With optB86b-vdW, we obtain for Rb2BaThSe4 (P2/m, #10) a cell volume V (Z = 1) of 280.4 Å³.
Calculations on GeSi4C5 (I-4m2, #119) with GFN1-xTB (tight binding) yield a volume of the unit cell of 229.2 Å³ and a number of formula units Z of 2.
With r2SCAN+U, we obtain for scheelite-type holmium chromate(V) a cell volume V of 276.5 Å³ and a number of formula units Z of 4.
With r²SCAN, we obtain for Hf2VAu (P4/nmm) a unit cell volume of 742.4 Å³ and a number of formula units Z of 10.
With MACE-MPA-0 (machine-learned potential), we obtain for VNi2 (Cmcm) a volume of the unit cell (12 atoms) of 139.2 Å³ and a volume per atom of 11.60 Å³.
Calculations on Rb2Li11Se6 (R3m, #160) with r²SCAN yield a volume of the conventional unit cell (hexagonal axes, 57 atoms) of 1341 Å³ and a volume per atom of 23.53 Å³.
With SevenNet-l3i5 (machine-learned potential), we obtain for V6NiSn (Pm-3, #200) a unit cell volume (Z = 1) of 112.0 Å³.
Calculations on Sc2HfIr2 (P-3m1) with GGA-PBEsol yield a volume of the unit cell of 96.56 Å³ and a number of atoms in the cell of 5.
With GGA-PBE, we obtain for lunar caustic (AgNO3) (R-3c, #167) a unit cell volume (hexagonal axes, 30 atoms) of 416.7 Å³.
With PET-MAD-S 1.6 (machine-learned potential), we obtain for KLiZnS2 (I-4m2, #119) a cell volume V (Z = 2) of 205.5 Å³ and a volume per atom of 20.55 Å³.
Calculations on Mg6RhSn2 (P-62m, #189) with r²SCAN yield a cell volume V of 188.1 Å³, a number of formula units Z of 1 and a volume per atom of 20.90 Å³.
Calculations on Si2CGe (P-4m2, #115) with r²SCAN yield a unit cell volume (Z = 2) of 120.7 Å³ and a volume per atom of 15.08 Å³.
Calculations on Sc2LaNi (P4mm, #99) with TM yield a cell volume V of 91.69 Å³ and a number of atoms in the cell of 4.
Calculations on VW2MoS8 (P3m1, #156) with PBE+D3(BJ) yield a volume of the conventional unit cell (12 atoms) of 205.6 Å³.
With r²SCAN, we obtain for CuHg2InS4 (Pmn21) a cell volume V of 376.5 Å³ and a number of atoms in the cell of 16.
Calculations on Al2PAs (P3m1, #156) with GGA-PBEsol yield a volume of the unit cell of 86.37 Å³, a number of formula units Z of 1 and a volume per atom of 21.59 Å³.